Computed values

r²SCAN+rVV10 gives Cs2SnAs2 [Ibam] a unit cell volume of 785.2 Å³ and a number of atoms in the cell of 20.
HSE06 predicts that monoclinic In2AlGaP2As2 [#3] has a unit cell volume of 193.2 Å³, a number of formula units Z of 1 and a volume per atom of 24.15 Å³.
vdW-DF-cx predicts that orthorhombic FeCoPdCu [#47] has a unit cell volume of 48.73 Å³, a number of formula units Z of 1 and a volume per atom of 12.18 Å³.
TPSSh predicts that tetragonal CaMgPH [#129] has a unit cell volume (8 atoms) of 139.2 Å³ and a volume per atom of 17.41 Å³.
GGA-PBEsol gives tetragonal BaSrCa2Bi2O [#107] a unit cell volume (Z = 2) of 410.6 Å³ and a volume per atom of 29.33 Å³.
PBEsol+D3(BJ) predicts that Li2CdSiSe4 [I-4] has a unit cell volume of 366.9 Å³ and a number of formula units Z of 2.
r²SCAN+D3(BJ) gives orthorhombic InP (indium phosphide) [#36] a unit cell volume (Z = 4) of 203.3 Å³ and a volume per atom of 25.41 Å³.
r²SCAN predicts that Hf6NiSb2 [P-62m] has a unit cell volume (Z = 1) of 184.4 Å³ and a volume per atom of 20.49 Å³.
BLYP predicts that K3RbAg2Bi2 [Pm] has a unit cell volume of 314.4 Å³, a number of formula units Z of 1 and a volume per atom of 39.30 Å³.
r²SCAN+D4 gives monoclinic ordered Al0.25Ga0.75O [#5] a unit cell volume of 209.1 Å³ and a number of atoms in the cell of 16.
r²SCAN gives hexagonal Ba2IrSi3 [#191] a unit cell volume (12 atoms) of 306.2 Å³.
PET-OMat-S (machine-learned potential) predicts that orthorhombic Be2SbN3 [#36] has a unit cell volume of 236.6 Å³ and a number of formula units Z of 4.
r²SCAN gives orthorhombic Ca3Pd2Zn [#62] a unit cell volume of 587.3 Å³ and a number of atoms in the cell of 24.
r²SCAN+rVV10 predicts that monoclinic NaSr2InCl8 [#10] has a unit cell volume of 342.4 Å³ and a number of formula units Z of 1.
r²SCAN+SOC gives tetragonal Ir2Pt [#139] a unit cell volume of 87.66 Å³, a number of formula units Z of 2 and a volume per atom of 14.61 Å³.
r²SCAN gives D019 Fe3Sn a unit cell volume (Z = 2) of 113.4 Å³ and a volume per atom of 14.17 Å³.
r²SCAN gives tetragonal Sc4CoAg3 [#123] a unit cell volume (Z = 1) of 150.8 Å³.
GGA-PBEsol predicts that orthorhombic LuHf2Zr [#25] has a unit cell volume (Z = 1) of 91.42 Å³.
revPBE predicts that hexagonal CaMg4Mn [#187] has a unit cell volume (12 atoms) of 302.8 Å³ and a volume per atom of 25.24 Å³.
LDA predicts that GaSb (gallium antimonide) has a unit cell volume (8 atoms) of 225.0 Å³ and a volume per atom of 28.13 Å³.
r²SCAN gives orthorhombic RbCu2H3 [#63] a unit cell volume (24 atoms) of 377.3 Å³.
PET-OMat-S (machine-learned potential) gives rhombohedral MnPt2Sn4 [#166] a unit cell volume (hexagonal axes) of 461.4 Å³ and a number of atoms in the cell of 21.
MACE-MPA-0 (machine-learned potential) gives Al2ZrO5 [Cmcm] a unit cell volume (Z = 4) of 369.8 Å³.
r²SCAN+rVV10 predicts that trigonal Ba3P2S8 (barium orthothiophosphate) [#164] has a unit cell volume of 329.3 Å³ and a number of atoms in the cell of 13.